DFT results

compound; symmetry; method; maximum sphere-projected spin moment [Bohr magnetons]
CsNi(CN)₂Cl; I4/mmm, no. 139; DFT (r2SCAN); 1.62